First-principles data

DFT (r2SCAN) run on O4SiZn2-III [Pnma], temp. 600 K finished: lattice contribution to the thermal conductivity parallel to a = 4.1 W/m-K, lattice thermal conductivity along the b axis = 5.5 W/m-K, c-axis lattice thermal conductivity = 5.7 W/m-K
DFT (r2SCAN) run on GeS4Zn2 [I-42m], temp. 600 K finished: lattice thermal conductivity κL = 5.6 W/m-K, κ_lat without phonon-isotope scattering = 5.7 W/m-K, κph with boundary scattering for 100 nm grains = 3.2 W/m-K, lattice contribution to the thermal diffusivity = 3.0 mm²/s, CV per unit volume = 1.89 MJ/(m³ K), heat-capacity-weighted mean anharmonic linewidth relative to frequency (%) = 3.2
DFT (r2SCAN) run on LBO (LiB3O5) [Pna21], at 300 K finished: lattice thermal conductivity κL = 5.7 W/m-K, κ_lat without phonon-isotope scattering = 5.8 W/m-K, κph with boundary scattering for 100 nm grains = 4.1 W/m-K, lattice contribution to the thermal diffusivity = 2.3 mm²/s, CV per unit volume = 2.42 MJ/(m³ K), heat-capacity-weighted mean anharmonic linewidth relative to frequency (%) = 1.6 [measured: thermal conductivity = 3.6 W/(m K) (single crystal, direction-dependent)]
DFT (r2SCAN) run on Mg2TaN3 [C2/c], at 300 K finished: lattice thermal conductivity κL = 22 W/m-K, κ_lat without phonon-isotope scattering = 22 W/m-K, κph with boundary scattering for 100 nm grains = 9.0 W/m-K, lattice contribution to the thermal diffusivity = 8.9 mm²/s, CV per unit volume = 2.43 MJ/(m³ K), heat-capacity-weighted mean anharmonic linewidth relative to frequency (%) = 1.2
DFT (r2SCAN) run on beta-Ga2Se3, temp. 300 K finished: lattice thermal conductivity κL = 5.3 W/m-K, κ_lat without phonon-isotope scattering = 5.4 W/m-K, κph with boundary scattering for 100 nm grains = 2.9 W/m-K, lattice contribution to the thermal diffusivity = 3.4 mm²/s, CV per unit volume = 1.55 MJ/(m³ K), heat-capacity-weighted mean anharmonic linewidth relative to frequency (%) = 0.97 [measured: Ga2Se3 (α, F-43m): thermal conductivity = 0.51 W/(m K) (300 K)]
DFT (r2SCAN) run on AgO8Te2Y [I-4], temp. 600 K finished: lattice contribution to the thermal conductivity parallel to a = 1.5 W/m-K, lattice thermal conductivity along the b axis = 1.5 W/m-K, c-axis lattice thermal conductivity = 1.2 W/m-K
DFT (r2SCAN) run on O5Se2Sr [P-1], temp. 300 K finished: lattice thermal conductivity κL = 1.3 W/m-K, κ_lat without phonon-isotope scattering = 1.3 W/m-K, κph with boundary scattering for 100 nm grains = 1.0 W/m-K, lattice contribution to the thermal diffusivity = 0.62 mm²/s, CV per unit volume = 2.02 MJ/(m³ K), heat-capacity-weighted mean anharmonic linewidth relative to frequency (%) = 3.0
DFT (r2SCAN) run on AlB3O7Sr [Cmme], temp. 300 K finished: lattice contribution to the thermal conductivity parallel to a = 12 W/m-K, lattice thermal conductivity along the b axis = 12 W/m-K, c-axis lattice thermal conductivity = 12 W/m-K
DFT (r2SCAN) run on Gd2GeO5 [Pnma], temp. 300 K finished: lattice thermal conductivity κL = 6.4 W/m-K, κ_lat without phonon-isotope scattering = 6.5 W/m-K, κph with boundary scattering for 100 nm grains = 3.5 W/m-K, lattice contribution to the thermal diffusivity = 2.7 mm²/s, CV per unit volume = 2.39 MJ/(m³ K), heat-capacity-weighted mean anharmonic linewidth relative to frequency (%) = 2.5
DFT (r2SCAN) run on Ti6O11(OH)2 [C2/m], at 300 K finished: lattice thermal conductivity κL = 5.9 W/m-K, κ_lat without phonon-isotope scattering = 5.9 W/m-K, κph with boundary scattering for 100 nm grains = 4.1 W/m-K, lattice contribution to the thermal diffusivity = 2.5 mm²/s, CV per unit volume = 2.38 MJ/(m³ K)
DFT (r2SCAN) run on AuO2Sr [C2/m], temp. 300 K finished: lattice contribution to the thermal conductivity parallel to a = 8.8 W/m-K, lattice thermal conductivity along the b axis = 4.7 W/m-K, c-axis lattice thermal conductivity = 5.0 W/m-K
DFT (r2SCAN) run on MgO6PtSc2 [R-3], temp. 600 K finished: lattice thermal conductivity κL = 6.0 W/m-K, κ_lat without phonon-isotope scattering = 6.0 W/m-K, κph with boundary scattering for 100 nm grains = 4.6 W/m-K, lattice contribution to the thermal diffusivity = 1.8 mm²/s, CV per unit volume = 3.35 MJ/(m³ K), heat-capacity-weighted mean anharmonic linewidth relative to frequency (%) = 3.1